First-principles data

r²SCAN+U gives Ruddlesden-Popper Sr3Fe2O7 a mean onsite force constant of the strontium atoms of 115 N/m, a mean onsite force constant of the iron atoms of 310 N/m and a mean onsite force constant of the oxygen atoms of 123 N/m.

r²SCAN gives monoclinic Ba3In2(PO4)4 (P21/c, no. 14) a mean onsite force constant of the barium atoms of 92 N/m, a mean onsite force constant of the indium atoms of 275 N/m, a mean onsite force constant of the phosphorus atoms of 999 N/m and a mean onsite force constant of the oxygen atoms of 327 N/m.

r²SCAN+U+rVV10 gives tetragonal MoO(PO4) (P4/n, no. 85) a mean onsite force constant of the molybdenum atoms of 704 N/m, a mean onsite force constant of the phosphorus atoms of 974 N/m and a mean onsite force constant of the oxygen atoms of 354 N/m.

r²SCAN+U predicts that gadolinite-(Y) (Y2Be2FeSi2O10) has a mean onsite force constant of the yttrium atoms of 207 N/m, a mean onsite force constant of the beryllium atoms of 278 N/m, a mean onsite force constant of the iron atoms of 175 N/m, a mean onsite force constant of the silicon atoms of 740 N/m and a mean onsite force constant of the oxygen atoms of 299 N/m.

r²SCAN+rVV10 gives rhombohedral TlBa3US6 (R-3c, no. 167) a mean onsite force constant of the thallium atoms of 33 N/m, a mean onsite force constant of the barium atoms of 64 N/m, a mean onsite force constant of the uranium atoms of 270 N/m and a mean onsite force constant of the sulfur atoms of 81 N/m.

r²SCAN gives monoclinic Rb3GaO3 (C2/m, no. 12) a mean onsite force constant of the rubidium atoms of 47 N/m, a mean onsite force constant of the gallium atoms of 345 N/m and a mean onsite force constant of the oxygen atoms of 145 N/m.

r²SCAN+rVV10 predicts that tetragonal Sr4SbAsO (I4mm, no. 107) has a mean onsite force constant of the strontium atoms of 79 N/m, a mean onsite force constant of the antimony atoms of 70 N/m, a mean onsite force constant of the arsenic atoms of 65 N/m and a mean onsite force constant of the oxygen atoms of 107 N/m.

r²SCAN+rVV10 predicts that trigonal BiGeTe3 (P-31m, no. 162) has a mean onsite force constant of the bismuth atoms of 73 N/m, a mean onsite force constant of the germanium atoms of 175 N/m and a mean onsite force constant of the tellurium atoms of 82 N/m.

r²SCAN+rVV10 gives monoclinic Cs2UO2Br4 (P21/c, no. 14) a mean onsite force constant of the cesium atoms of 26 N/m, a mean onsite force constant of the uranium atoms of 686 N/m, a mean onsite force constant of the oxygen atoms of 252 N/m and a mean onsite force constant of the bromine atoms of 51 N/m.

r²SCAN+U predicts that orthorhombic Na2MnCl4 (Pbam, no. 55) has a mean onsite force constant of the sodium atoms of 30 N/m, a mean onsite force constant of the manganese atoms of 84 N/m and a mean onsite force constant of the chlorine atoms of 55 N/m.

r²SCAN gives orthorhombic Ca2Ge (Pnma, no. 62) a mean onsite force constant of the calcium atoms of 64 N/m and a mean onsite force constant of the germanium atoms of 73 N/m.

r²SCAN gives rhombohedral Ca3Sc2(SeO3)6 (R-3c, no. 167) a mean onsite force constant of the calcium atoms of 92 N/m, a mean onsite force constant of the scandium atoms of 252 N/m, a mean onsite force constant of the selenium atoms of 561 N/m and a mean onsite force constant of the oxygen atoms of 227 N/m.

r²SCAN gives cubic ZrAuIn (F-43m, no. 216) a mean onsite force constant of the zirconium atoms of 157 N/m, a mean onsite force constant of the gold atoms of 165 N/m and a mean onsite force constant of the indium atoms of 127 N/m.

r²SCAN+rVV10 predicts that hexagonal ordered W0.75Mo0.25Se2 (P-6m2, no. 187) has a mean onsite force constant of the tungsten atoms of 375 N/m, a mean onsite force constant of the molybdenum atoms of 357 N/m and a mean onsite force constant of the selenium atoms of 201 N/m.

r²SCAN gives hexagonal Ba3Ga2Al3 (P63/mmc, no. 194) a mean onsite force constant of the barium atoms of 53 N/m, a mean onsite force constant of the gallium atoms of 66 N/m and a mean onsite force constant of the aluminum atoms of 69 N/m.

r²SCAN predicts that perovskite NaSbO3 (Pnma, no. 62) has a mean onsite force constant of the sodium atoms of 68 N/m, a mean onsite force constant of the antimony atoms of 564 N/m and a mean onsite force constant of the oxygen atoms of 223 N/m.

r²SCAN predicts that monoclinic MgGa2GeO6 (C2/c, no. 15) has a mean onsite force constant of the magnesium atoms of 110 N/m, a mean onsite force constant of the gallium atoms of 347 N/m, a mean onsite force constant of the germanium atoms of 588 N/m and a mean onsite force constant of the oxygen atoms of 261 N/m.

r²SCAN+rVV10 predicts that HgCdS2 (Pna21) has a mean onsite force constant of the mercury atoms of 70 N/m, a mean onsite force constant of the cadmium atoms of 96 N/m and a mean onsite force constant of the sulfur atoms of 121 N/m.

r²SCAN gives orthorhombic La2ThS5 (Pnma, no. 62) a mean onsite force constant of the lanthanum atoms of 105 N/m, a mean onsite force constant of the thorium atoms of 192 N/m and a mean onsite force constant of the sulfur atoms of 97 N/m.

r²SCAN predicts that monoclinic Ba2Zr3O8 (C2/m, no. 12) has a mean onsite force constant of the barium atoms of 110 N/m, a mean onsite force constant of the zirconium atoms of 352 N/m and a mean onsite force constant of the oxygen atoms of 173 N/m.

r²SCAN predicts that cubic ZnCr5Se8 (F-43m, no. 216) has a mean onsite force constant of the zinc atoms of 84 N/m, a mean onsite force constant of the chromium atoms of 146 N/m and a mean onsite force constant of the selenium atoms of 124 N/m.

r²SCAN+rVV10 predicts that orthorhombic ordered Hg0.25Zn0.75Te (Pmn21, no. 31) has a mean onsite force constant of the mercury atoms of 68 N/m, a mean onsite force constant of the zinc atoms of 85 N/m and a mean onsite force constant of the tellurium atoms of 120 N/m.

r²SCAN+rVV10 gives orthorhombic CsDyZnTe3 (Cmcm, no. 63) a mean onsite force constant of the cesium atoms of 26 N/m, a mean onsite force constant of the dysprosium atoms of 98 N/m, a mean onsite force constant of the zinc atoms of 73 N/m and a mean onsite force constant of the tellurium atoms of 87 N/m.

r²SCAN predicts that tetragonal Ti4NbC4 (I4/m, no. 87) has a mean onsite force constant of the titanium atoms of 271 N/m, a mean onsite force constant of the niobium atoms of 235 N/m and a mean onsite force constant of the carbon atoms of 245 N/m.